1. Sc3HfN4 (space group Cmmm), interstitial Br: DFT (r2SCAN) (remark: with the framework broken) E_b of one added Br atom -9.06 eV